{"formula": "Mg6Rh2Ag", "sg": "P-3m1, No. 164", "xc": "r2SCAN", "unit cell volume (9 atoms) [Å³]": 154.7}
{"formula": "RbNaPb2As2", "sg": "Cm, No. 8", "xc": "PET-MAD-S 1.6 (machine-learned potential)", "unit cell volume [Å³]": 381.1, "number of formula units Z": 2}
{"formula": "MgZnGaS3Cl", "sg": "P2/c, No. 13", "xc": "HSE06", "unit-cell volume (Z = 4) [Å³]": 624.7}
{"formula": "ordered Ge0.5Si0.5O2", "sg": "P21, No. 4", "xc": "PBEsol", "unit cell volume [Å³]": 177.2, "number of atoms in the cell": 12, "volume per atom [Å³]": 14.76}
{"formula": "InGa3N2Sb2", "sg": "Cm, No. 8", "xc": "MACE-MPA-0 (machine-learned potential)", "volume of the unit cell [Å³]": 325.1, "number of atoms in the cell": 16}
{"formula": "Ti3CoPd2", "sg": "P4/mmm, No. 123", "xc": "MACE-MPA-0 (machine-learned potential)", "conventional cell volume [Å³]": 88.67, "number of formula units Z": 1}
{"formula": "ordered PtS1.5Te0.5", "sg": "Pm, No. 6", "xc": "rev-vdW-DF2", "unit cell volume [Å³]": 118.9, "number of atoms in the cell": 6}
{"formula": "In2Al3BN6", "sg": "Cm, No. 8", "xc": "r2SCAN", "cell volume V (Z = 2) [Å³]": 266.1, "volume per atom [Å³]": 11.09}
{"formula": "ZrSnTe", "sg": "P4/nmm, No. 129", "xc": "r2SCAN+rVV10", "unit-cell volume [Å³]": 145.5, "number of atoms in the cell": 6}
{"formula": "Hg3SSeTe", "sg": "Imm2, No. 44", "xc": "PBE", "unit cell volume (12 atoms) [Å³]": 377.2, "volume per atom [Å³]": 31.43}
{"formula": "CaRhGe", "sg": "P4/nmm, No. 129", "xc": "r2SCAN", "unit cell volume [Å³]": 121.1, "number of formula units Z": 2}
{"formula": "AgCd2GaS4", "sg": "Pmn21, No. 31", "xc": "r2SCAN", "volume of the conventional unit cell (Z = 2) [Å³]": 375.8}
{"formula": "Cu4InGe", "sg": "P-6m2, No. 187", "xc": "PBE", "conventional cell volume (6 atoms) [Å³]": 88.94, "volume per atom [Å³]": 14.82}
{"formula": "GdCdSn", "sg": "P-62m", "xc": "r2SCAN", "conventional cell volume [Å³]": 232.6, "number of atoms in the cell": 9}
{"formula": "MnTa3Se8", "sg": "Imm2", "xc": "r2SCAN+rVV10", "unit cell volume [Å³]": 519.6, "number of atoms in the cell": 24}
{"formula": "Ba4Ca3Mg13Ni4", "sg": "P4/m, No. 83", "xc": "PBE", "unit cell volume (24 atoms) [Å³]": 681.1}
{"formula": "vacancy-ordered double perovskite dipotassium hexabromoplatinate", "xc": "PBE", "cell volume V (36 atoms) [Å³]": 1181, "volume per atom [Å³]": 32.80}
{"formula": "YRu3Ga2", "sg": "P6/mmm", "xc": "r2SCAN", "volume of the unit cell [Å³]": 101.8, "number of atoms in the cell": 6}
{"formula": "Cs2PdSe2", "sg": "Immm", "xc": "LDA", "unit cell volume (Z = 2) [Å³]": 299.2, "volume per atom [Å³]": 29.92}
{"formula": "InAl5PAs5", "sg": "Cm", "xc": "GFN1-xTB (tight binding)", "cell volume [Å³]": 534.0, "number of formula units Z": 2, "volume per atom [Å³]": 22.25}
{"formula": "rock salt germanium(II) telluride", "xc": "r2SCAN+SOC", "unit-cell volume (Z = 4) [Å³]": 213.8}
{"formula": "PtSi (platinum monosilicide)", "sg": "P63mc, No. 186", "xc": "r2SCAN", "unit-cell volume [Å³]": 77.14, "number of atoms in the cell": 4}
{"formula": "Cs2NaInF6 double perovskite", "xc": "MACE-MPA-0 (machine-learned potential)", "volume of the unit cell (40 atoms) [Å³]": 743.4}
{"formula": "BaPdAl2O5", "sg": "C2221, No. 20", "xc": "r2SCAN", "cell volume (Z = 8) [Å³]": 1049}